formula & symmetry & case & functional & remark & result \\
\hline
orthorhombic Cu3NbSe2Te2 & Cmm2, orthorhombic & - & r2SCAN+rVV10 & - & conduction-band density-of-states effective mass 1.4 mₑ; NC (300 K) 4.2e+19 cm⁻³; energy separation between the two lowest conduction bands 0.45 eV; hole effective mass 0.51 mₑ; density of states effective mass of holes 0.52 mₑ; NV (300 K) 9.4e+18 cm⁻³ \\
orthorhombic Ge6Ti2W & C222, orthorhombic & - & r2SCAN & - & partial DOS of Ti 3d states at EF per eV and Ti atom 0.59; partial DOS of W 5d states at EF per eV and W atom 0.51; partial DOS of Ge 4s states at EF per eV and Ge atom 0.015; partial DOS of Ge 4p states at EF per eV and Ge atom 0.086 \\
Chevrel-phase Mo3Te4 & - & T = 300 K & r2SCAN & metallic, and in good metals electrons carry most of the heat; the lattice part leaves out scattering by electrons, so may be too high & lattice thermal conductivity κL of an individual 100 nm crystallite along the a axis 2.2 W m-1 K-1; κL along b in a single 100 nm grain 2.2 W m-1 K-1; lattice thermal conductivity along the c axis within a single 100 nm grain 2.1 W m-1 K-1 \\
hexagonal Nb4O11Sr & P6322, hexagonal & - & r2SCAN & has imaginary modes & largest imaginary phonon frequency -28 cm⁻¹; highest lattice vibrational frequency 882 cm⁻¹ \\